DFT results

According to PBE, orthorhombic AlNbO4 (Cmmm) has a cell volume V (12 atoms) of 126.9 Å³ and a volume per atom of 10.57 Å³.
At the r²SCAN level, tetragonal OsBe2 (I4/mmm) shows a cell volume V of 61.02 Å³ and a number of atoms in the cell of 6.
According to PBEsol, rhombohedral In2Ga3As5 (R3m) has a cell volume V (hexagonal axes) of 745.6 Å³ and a number of atoms in the cell of 30.
At the r²SCAN level, cubic YAl3N4 (Pm-3m) shows a cell volume V (Z = 1) of 82.82 Å³.
According to PBEsol, selenospinel CuRh2Se4 has a cell volume V of 1070 Å³, a number of atoms in the cell of 56 and a volume per atom of 19.10 Å³.
According to HISS, hexagonal Mo2AuC (P6_3/mmc) has a cell volume V of 109.0 Å³ and a number of formula units Z of 2.
At the r²SCAN level, Zr6SeS3 (Amm2) shows a cell volume V (20 atoms) of 404.5 Å³.
According to PBEsol, orthorhombic Fe2NiCu2 (Immm) has a cell volume V of 111.1 Å³ and a number of formula units Z of 2.
At the PBEsol level, hexagonal BaSnGe3O9 (P-6c2) shows a cell volume V of 428.9 Å³ and a number of formula units Z of 2.
According to SevenNet-l3i5 (machine-learned potential), orthorhombic MnFe2PdNi2 (Pmmm) (remark: not the ground state) has a cell volume V of 73.61 Å³ and a number of formula units Z of 1.
At the MACE-MPA-0 (machine-learned potential) level, tetragonal PrSbTe (P4/nmm) shows a cell volume V of 184.3 Å³, a number of atoms in the cell of 6 and a volume per atom of 30.72 Å³.
At the r²SCAN level, orthorhombic CrO3 (Ama2) shows a cell volume V of 235.5 Å³ and a number of formula units Z of 4.
According to rev-vdW-DF2, hexagonal WMo3Te8 (P-6m2) has a cell volume V of 304.6 Å³ and a number of atoms in the cell of 12.
According to r²SCAN, orthorhombic LaScGa (Pnma) has a cell volume V of 313.6 Å³ and a number of formula units Z of 4.
According to RPBE+D3, WZ AlAs has a cell volume V (4 atoms) of 92.97 Å³.
According to r2SCAN+U, double perovskite Sr2CrOsO6 (R-3) has a cell volume V (hexagonal axes) of 357.0 Å³ and a number of atoms in the cell of 30.